Simulation summary

MgRh$_{2}$ (Fd$\bar{3}$m), Pb$_{Mg}$ center, 12.5% Pb substitution / SG4 / density of electronic states g(E) within roughly 0.4 eV on either side of the Fermi level 1.107 states/eV per atom
Zr2Ti3WC6 (P4/mmm) / GAM / density of electronic states g(E) within roughly 0.4 eV on either side of the Fermi level 0.297 states/eV per atom
Ti$_{3}$NbSiC$_{2}$ (Cmcm) / PBEsol / density of electronic states g(E) within roughly 0.4 eV on either side of the Fermi level 0.415 states/eV per atom / isotropic shear modulus μ (Hill approximation) 121.0 GPa / aggregate Young's modulus Y (VRH) 303.6 GPa / Voigt-Reuss-Hill Poisson ratio ν$_{VRH}$ 0.255 / longitudinal sound velocity v$_{l}$ (polycrystalline) 8.234 km s⁻¹ / transverse elastic wave velocity in the polycrystal 4.722 km s⁻¹
Sn3Ge2 (I-4m2) / LDA / density of electronic states g(E) within roughly 0.4 eV on either side of the Fermi level 0.088 states/eV per atom
PdAuO$_{2}$ (P6$_{3}$/mmc), neutral V$_{Pd}$ center, 32-atom host supercell / HISS (remark: doubtful: the cells may be in different spin or electronic states, so their differences needn't come from the stated change) / density of electronic states g(E) within roughly 0.4 eV on either side of the Fermi level 0.227 states/eV per atom
CdAuIn (F-43m) / revTPSS / density of electronic states g(E) within roughly 0.4 eV on either side of the Fermi level 0.342 states/eV per atom
InSn (P$\bar{6}$m2), 1/1 superlattice / TPSS / density of electronic states g(E) within roughly 0.4 eV on either side of the Fermi level 0.538 states/eV per atom
Ca2PdAuP2 (Amm2) / r2SCAN (remark: doubtful) / density of electronic states g(E) within roughly 0.4 eV on either side of the Fermi level 0.243 states/eV per atom
Mo$_{3}$Pt$_{2}$Cu$_{3}$ (P$\bar{4}$m2) / r2SCAN / density of electronic states g(E) within roughly 0.4 eV on either side of the Fermi level 0.593 states/eV per atom
Co$_{2}$ZrSi$_{2}$ (I4/mmm), W$_{Zr}$ center, 1 out of 5 / r2SCAN+rVV10 / density of electronic states g(E) within roughly 0.4 eV on either side of the Fermi level 0.496 states/eV per atom
IrGaO4 (Cmmm) / PBEsol+SOC / density of electronic states g(E) within roughly 0.4 eV on either side of the Fermi level 0.438 states/eV per atom
Zr$_{3}$Ni$_{4}$Ge$_{2}$Si$_{2}$ (Immm), +2% (010) biaxial strain / LDA / density of electronic states g(E) within roughly 0.4 eV on either side of the Fermi level 0.432 states/eV per atom
L10 NiCu (P4/mmm), Ag$_{Ni}$ center, 1 out of 16 / r2SCAN / density of electronic states g(E) within roughly 0.4 eV on either side of the Fermi level 1.335 states/eV per atom
Sc2HfZrN4 (P4/mmm), 2 + 2 superlattice / PBEsol / density of electronic states g(E) within roughly 0.4 eV on either side of the Fermi level 0.216 states/eV per atom
TiTa$_{2}$Nb$_{5}$ (I4/mmm), neutral Nb$_{Ti}$ center, 32-atom host supercell / PBEsol / density of electronic states g(E) within roughly 0.4 eV on either side of the Fermi level 1.453 states/eV per atom
HfSn4Se9Te (P3m1) / BEEF-vdW / density of electronic states g(E) within roughly 0.4 eV on either side of the Fermi level 0.117 states/eV per atom
Zr$_{5}$Cu$_{2}$Ga (I4/mmm) / PBEsol / density of electronic states g(E) within roughly 0.4 eV on either side of the Fermi level 0.815 states/eV per atom
BaNi$_{4}$O$_{8}$ (R$\bar{3}$m) / PBEsol / density of electronic states g(E) within roughly 0.4 eV on either side of the Fermi level 0.661 states/eV per atom / degree of spin polarisation around E$_{F}$ 54.48 % / largest local spin magnetic moment μ$_{spin}$ 0.707 μB
Nb$_{3}$WNi$_{2}$Al$_{6}$ (R3m) / PBEsol / density of electronic states g(E) within roughly 0.4 eV on either side of the Fermi level 0.482 states/eV per atom / isotropic shear modulus μ (Hill approximation) 122.1 GPa / aggregate Young's modulus Y (VRH) 298.1 GPa / highest Γ-point phonon frequency of the simulation cell 555.0 cm⁻¹ / formation energy referenced to the R$\bar{3}$m phases of W$_{2}$NiAl$_{3}$ and Nb$_{2}$NiAl$_{3}$ -12.03 meV/atom / Voigt-Reuss-Hill Poisson ratio ν$_{VRH}$ 0.221
Zr2V3Ir (R-3m), Pt substituting for Ir, 25% Pt / MGGAC (remark: doubtful: the average over energy may be far from the value at the Fermi level itself, and can even change the other way) / density of electronic states g(E) within roughly 0.4 eV on either side of the Fermi level 0.747 states/eV per atom
Au$_{3}$Ag$_{2}$In$_{3}$ (C2/m), neutral Au$_{In}$ center (next to 3 Ag, 5 Au and 2 In), 24-atom host supercell / r2SCAN+SOC / density of electronic states g(E) within roughly 0.4 eV on either side of the Fermi level 0.310 states/eV per atom
Zr2Cu2SnSiP2 (P-4m2) / MS1 / density of electronic states g(E) within roughly 0.4 eV on either side of the Fermi level 0.178 states/eV per atom
GdTe$_{3}$, Se$_{Te}$ center (6-fold site) in a sheet, 1 out of 24 / HSE06 / density of electronic states g(E) within roughly 0.4 eV on either side of the Fermi level 0.183 states/eV per atom / total spin moment m$_{s}$ of the cell 55.83 μB / largest local spin magnetic moment μ$_{spin}$ 7.091 μB
Ba$_{2}$Sr$_{3}$Ga$_{5}$Sn (P$\bar{6}$m2), neutral Ba$_{i}$ center, 33-atom host supercell / HISS / density of electronic states g(E) within roughly 0.4 eV on either side of the Fermi level 0.212 states/eV per atom